First-principles data

At the DFT-r2SCAN level, Pd3B on AlGaN2(000-1) shows a γ_int of 1.84 J/m^2. At the DFT-r2SCAN level, AuCu on top of Ge (001) shows a γ_int of 0.71 J/m^2. At the DFT-r2SCAN level, Ti5Si3 on top of Si (001), with segregated Sn shows a γ_int of 1.04 J/m^2. According to DFT-r2SCAN, MoB on top of Si (001) has a γ_int of 1.71 J/m^2. At the DFT-r2SCAN level, TiCu2Al on top of β-Ga2O3 (001) shows a γ_int of -1.43 J/m^2. According to DFT-r2SCAN, TiSb on top of SiGe (001) has a γ_int of 0.65 J/m^2. According to DFT-r2SCAN, VSi2 on Si(111), with segregated Ir has a γ_int of 1.04 J/m^2. At the DFT-r2SCAN level, PtIn2 on top of ZnTe (110) shows a γ_int of 0.96 J/m^2. At the DFT-r2SCAN level, Pd on top of Cd2SeTe (001) shows a γ_int of 0.126 J/m^2. At the DFT-r2SCAN level, Ho on top of AlSb (110) shows a γ_int of -1.91 J/m^2. At the DFT-r2SCAN level, LaSn3 on top of GaN (0001) shows a γ_int of 0.69 J/m^2. According to DFT-r2SCAN, TiIr3 on ZnO(000-1) has a γ_int of 0.24 J/m^2. According to DFT-r2SCAN, Ta2Ni on AlN(0001) has a γ_int of 2.66 J/m^2. At the DFT-r2SCAN level, Pd2As on top of 4H-SiC (0001) shows a γ_int of 1.02 J/m^2. According to DFT-r2SCAN, Er3Si5 on top of 4H-SiC (0001) has a γ_int of 1.24 J/m^2. At the DFT-r2SCAN level, WIr on top of O-terminated diamond (001) shows a γ_int of -0.28 J/m^2.